| Formula | Symmetry | Functional | Result |
|---|---|---|---|
| Co2Au | I4/mmm, #139 | DFT (PBE) | conventional cell volume (Z = 2) 80.56 Å³ |
| InAlSb2 | P-4m2, #115 | revPBE+D3(BJ) | conventional cell volume 125.3 Å³; number of formula units Z 1 |